Computed values

HSE06 + spin-orbit coupling gives electrons in In2Te3 (Imm2) a S (600 K, doping 1e+18 cm⁻³) of -356 uV/K, a S (600 K, doping 1e+19 cm⁻³) of -202 uV/K and a S (600 K, doping 1e+20 cm⁻³) of -155 uV/K.

HSE06 + spin-orbit coupling predicts that free holes in Bi2OS2 (Cmc21) has a S (300 K, doping 1e+18 cm⁻³) of 490 uV/K, a S (300 K, doping 1e+19 cm⁻³) of 295 uV/K, a S (300 K, doping 1e+20 cm⁻³) of 121 uV/K and a S (300 K, doping 1e+21 cm⁻³) of 37 uV/K.

r2SCAN+rVV10 gives PtBr3 (R-3) a convex hull distance ΔE_hull of 0.0 meV atom⁻¹, an atomisation energy per atom of 2.96 eV per atom, a crystallographic density D_x of 6.72 g/cc and a ΔE_f with SOC of -0.310 eV per atom. Experimentally, it has a cohesive energy of 2.67 eV per atom (heats of formation), a density of 6.504 g/cm³ and a formation enthalpy of -28.9 kcal/mol (298 K).

PBEsol+DMFT predicts that Al4CoIr2 (R-3m) has a largest local d moment surviving at long times in the paramagnet of 0.258 Bohr magnetons, a max. instantaneous d moment of 1.375 Bohr magnetons and a quasiparticle mass enhancement 1/Z of 1.218.

the study of doping limits (r2SCAN, against HSE06's band edges) gives GeSi (R-3m) an n-type pinning energy below the CBM of -0.67 eV and a p-type Fermi-level pinning energy above the valence-band maximum of -1.68 eV.

OFR2 predicts that lacunar spinel V4AlS8 (F-43m) has a volume per atom of 16.8 Å³ per atom.

GGA-PBEsol gives Cd3BeSeTe3 (Amm2) (remark: doubtful) a relative permittivity ε_r (electronic contribution, averaged over directions) of 8.313 and a static refractive index n(0) averaged over directions of 2.883.

HSE06 hybrid DFT predicts that Ta2Nb2CN3 (Pm) has an electronic density of states near the Fermi level (within about 0.2 eV) of 0.374 states/eV per atom.

r2SCAN+rVV10 gives Ba2FeTaO6 (Fm-3m) (remark: not the ground state) a max. atomic spin moment m_s of 4.087 Bohr magnetons.

SevenNet-l3i5 (machine-learned potential) gives V5W3 (P4/mmm) a heat of formation of -0.12 eV per atom.

r2SCAN meta-GGA predicts that Rh2Co2Fe3 (R-3m) has a heat of formation of -0.16 eV per atom.

r2SCAN meta-GGA gives IrCo3Ti4P4 (P-43m) (constrained to the Ti4Co3IrAs4 lattice) a strong optical absorption onset E_onset at 10 μm⁻¹ of 2.045 eV, a power reflection coefficient at 589 nm of 53.98 %, an index of refraction at 589 nm of 6.451, an index of refraction at 193 nm of 1.826 and an optical extinction coefficient at a wavelength of 193 nm of 2.351.

TM predicts that In3PtIr2Mg3 (10-10) (P-62m) (19.7 Å thick) has an electronic density of states near the Fermi level (within about 0.2 eV) of 0.418 states/eV per atom.

MN12-SX gives Ba2I3Br (P-3m1) a theoretical min. direct gap of 3.312 eV and a hole eff. mass (directional harmonic avg.) of 0.871 mₑ.

r2SCAN with HSE06 band edges gives N on the O site in PdNa2O2 (Immm) (at the defect's most favorable μ limit) a formation energy with the Fermi level at midgap of 2.30 eV.

DFT-LDA predicts that TaFe2 (P63/mmc) has a heat of formation of -0.24 eV per atom. When it is measured, the formation enthalpy is -13.8 kcal/mol (298 K).

r2SCAN meta-GGA predicts that V2BiCs3O8 (P-3m1) has an effective mass of holes in the a–b plane of 4.7 mₑ.

r2SCAN meta-GGA predicts that CaFe2O4-type Gd2BaO4 has a gravimetric heat capacity (T = 300 K) of 0.298 J/(g K).

r2SCAN meta-GGA predicts that Pu3MgBa4O12 (C2/m) has a heat of formation of -3.17 eV per atom.

r2SCAN+rVV10 predicts that Hg4Br (C2/m) has a nearest-neighbour Hg–Hg distance of 2.78 Å and a minimum mercury–bromine bond distance d_min of 3.02 Å.

r2SCAN+rVV10 predicts that livingstonite HgSb4S8 has a hole effective mass along b of 0.31 mₑ, a hole effective mass at 2° from the c axis of 0.49 mₑ and a m* of holes at 2° from the normal to (100) of 4.1 mₑ.

HISS predicts that RhCr8 (101) (I4/mmm) (5.4 Å thick) has a vacuum work function of 3.84 eV.

r2SCAN meta-GGA gives SrAs2P (C2/m) an absorptive part of the interband relative permittivity at 3 eV of 11 and an absorptive part of the interband relative permittivity at 5 eV of 11.

r2SCAN+U predicts that VFeCsF6 (Imma) has a ⟨V_Bader⟩(Cs) of 38.4 Å3, a ⟨V_Bader⟩(Fe) of 9.6 Å3, a ⟨V_Bader⟩(V) of 7.7 Å3 and a ⟨V_Bader⟩(F) of 14.9 Å3.